Simulation summary

r2SCAN+rVV10 predicts that Ti5Os8Sn3 (Pm-3m) has a unit cell volume (Z = 1) of 243.4 Å³ and a volume per atom of 15.21 Å³.

r²SCAN gives ThPtP (P-6m2) a unit cell volume of 61.32 Å³ and a number of formula units Z of 1.

r²SCAN gives Sr<sub>2</sub>MnOS<sub>3</sub> (P1) a unit cell volume (Z = 11) of 1768 Å³ and a volume per atom of 22.96 Å³.

PET-OMat-S (machine-learned potential) gives the Fe-Pt-Ni compound FePt<sub>2</sub>Ni (P2/m) a unit cell volume (Z = 1) of 55.13 Å³.

LDA predicts that Sr<sub>2</sub>Ca<sub>2</sub>As<sub>2</sub>S (I4/mmm) has a unit cell volume (Z = 2) of 396.2 Å³.

PET-OMat-S (machine-learned potential) predicts that the molybdenum indium carbide Mo<sub>2</sub>InC (P6<sub>3</sub>/mmc) has a unit cell volume of 118.1 Å³, a number of atoms in the cell of 8 and a volume per atom of 14.76 Å³.

r2SCAN+rVV10 predicts that antimony oxysulfide (P4/nmm) has a unit cell volume (Z = 2) of 199.2 Å³.

r²SCAN gives Li6ReO6 (P-1) a unit cell volume (13 atoms) of 121.4 Å³.

HSE gives ZnAl<sub>2</sub>SiAs<sub>4</sub> (I-4) a unit cell volume of 356.6 Å³, a number of atoms in the cell of 16 and a volume per atom of 22.29 Å³.

AM05 predicts that Na<sub>4</sub>Mg<sub>2</sub>Zn<sub>2</sub>Sb<sub>3</sub>As (Fmm2) has a unit cell volume (48 atoms) of 1268 Å³.

r2SCAN+U predicts that Mn3NiMgO8 (No. 166) has a unit cell volume (hexagonal axes, 39 atoms) of 419.2 Å³.

r²SCAN gives rubidium hexafluorosilicate (Fm-3m) a unit cell volume of 592.6 Å³, a number of formula units Z of 4 and a volume per atom of 16.46 Å³.